Calculated properties

G0W0 with the Bethe-Salpeter equation (from r2SCAN) predicts that Hg2TaOF5 (P1) has an energy of the lowest direct exciton by G0W0 and the Bethe-Salpeter equation of 4.77 eV and a calculated binding energy of the exciton that the optical gap counts of 0.89 eV.

G0W0 with the Wannier-Mott model (from r2SCAN) gives double perovskite Cs<sub>2</sub>AgInBr<sub>6</sub> an energy of the lowest direct exciton by G0W0 and the Bethe-Salpeter equation of 1.66 eV.

G0W0 with the Bethe-Salpeter equation (from r2SCAN) predicts that RbYO<sub>2</sub> (rubidium yttrium oxide) (No. 166) has an energy of the lowest direct exciton by G0W0 and the Bethe-Salpeter equation of 5.62 eV and a calculated binding energy of the exciton that the optical gap counts of 0.58 eV.

G0W0 with the Bethe-Salpeter equation (from r2SCAN) predicts that KH<sub>4</sub>F<sub>5</sub> (No. 89) has an energy of the lowest direct exciton by G0W0 and the Bethe-Salpeter equation of 10.86 eV and a calculated binding energy of the exciton that the optical gap counts of 2.47 eV.

G0W0 with the Bethe-Salpeter equation (from r2SCAN) gives RbLu<sub>2</sub>ScO<sub>5</sub> (rubidium lutetium scandium oxide) (No. 160) an energy of the lowest direct exciton by G0W0 and the Bethe-Salpeter equation of 5.27 eV.